Calculated properties

With r²SCAN, we obtain for Sr4SnO6 [R-3c] (T = 300 K) a cubic forces at classical thermal displacements percent of harmonic of 17, a four phonon percent of heat carrying phonons scattering of 8 and a tunnelling percent of conductivity of 13.